DFT results

Task: estimate the HSE06 + spin-orbit coupling result for electron transport in PtIn6Ge2O9 (space group Fm-3m, #225).
Answer: S (300 K, doping 1e+18 cm⁻³) -463 uV/K, S (300 K, doping 1e+19 cm⁻³) -268 uV/K, S (300 K, doping 1e+20 cm⁻³) -102 uV/K and S (300 K, doping 1e+21 cm⁻³) -26 uV/K

Task: estimate the r²SCAN result for Y2MgGa9 (space group P4/mmm).
Answer: spectral extent of optical hyperbolicity 0.00 eV and average interband ε₂ between 800 and 2500 nm 64

Q: What does r2SCAN+U+rVV10 give for CoMnBr4 (space group C2/m, #12)?
A: The electron band mass is 16.00 m₀.

Task: estimate the r2SCAN+rVV10 result for Ag18Bi5RhSe18 (space group P1, #1).
Answer: ΔHf -0.16 eV/atom

Task: estimate the r2SCAN+rVV10 shifted to the HSE06 gap result for C8H10Cl3PTi (space group P-1, #2).
Answer: static refractive index n(0) 1.91, high-frequency dielectric constant 3.63, refractive index n (λ = 589 nm) 1.98, static electronic birefringence 0.078, optical anisotropy Δn (589 nm) 0.103 and Abbe number 15

Q: What does r²SCAN give for Zr5N6 (space group C2/m, #12)?
A: The V/N is 13.1 Å³/atom.

Task: estimate the PBEsol+D3(BJ) result for the (100) surface plane of Rb2GeClBr3 (space group Immm, #71) (10.3-Å-thick slab).
Answer: surface electron affinity (EA) 3.12 eV

Q: What does r2SCAN+U give for NiPt2F8 (space group C2/m, #12)?
A: The mean Bader effective charge QB of Ni is 1.55 e, the mean Bader effective charge QB of Pt is 1.66 e and the mean Bader effective charge QB of F is -0.61 e.

Task: estimate the r²SCAN result for CaY2Cu3 (space group P4/mmm, #123).
Answer: stiffness coefficient c11 102 GPa, stiffness coefficient c12 38.9 GPa, stiffness coefficient c13 38.4 GPa, stiffness coefficient c33 103 GPa, stiffness coefficient c44 28.0 GPa and stiffness coefficient c66 36.6 GPa

Task: estimate the r²SCAN result for PtAgZn2 (space group Fm-3m, #225) (remark: metallic, and in good metals electrons carry most of the heat).
Answer: K/G 4.62, longitudinal wave velocity 3.98 km s⁻¹, sound velocity vT (shear mode) 1.63 km s⁻¹, Debye-averaged speed of sound 1.85 km s⁻¹, Debye temperature 224 K and minimum lattice thermal conductivity 0.67 W/mK

Q: What does r2SCAN+rVV10 give for PbO (space group P4_2/mcm, #132)?
A: The net spin moment is 0.00 μB/atom.

Task: estimate the r²SCAN result for the (011) surface plane of LiAl2Ti2NbO10 (space group Amm2, #38) (remark: may be polar).
Answer: surface energy γ 1.28 J m-2

Q: What does r²SCAN give for LaPtCuIn5 (space group Imm2)?
A: The La 5d partial density of states at the Fermi level per eV per La atom is 0.57, the La 4f partial density of states at the Fermi level per eV per La atom is 0.13, the Pt 5d partial density of states at the Fermi level per eV per Pt atom is 0.17, the Cu 3d partial density of states at the Fermi level per eV per Cu atom is 0.083, the In 5s partial density of states at the Fermi level per eV per In atom is 0.063 and the In 5p partial density of states at the Fermi level per eV per In atom is 0.24.

Q: What does r2SCAN + spin-orbit coupling give for holes in Sn(PO4)F (space group Pnma, #62)?
A: The S (900 K, doping 1e+18 cm⁻³) is 822 uV/K, the S (900 K, doping 1e+19 cm⁻³) is 624 uV/K, the S (900 K, doping 1e+20 cm⁻³) is 425 uV/K and the S (900 K, doping 1e+21 cm⁻³) is 225 uV/K.

Q: What does r2SCAN+U shifted to the HSE06 gap give for Mg30NiFeO32 (space group P4/mmm, #123)?
A: The static refractive index n(0) is 1.73, the high-frequency dielectric constant is 3.00, the refractive index n (λ = 589 nm) is 1.75, the static electronic birefringence is 0.013, the optical anisotropy Δn (589 nm) is 0.017 and the Abbe number is 52.

Q: What does HSE06 + spin-orbit coupling give for wurtzite-stannite Cu2ZnGeS4?
A: The undoped conductivity σ divided by scattering time τ at 900 K is 7.1e-05 ×10¹⁸ per Ω m s.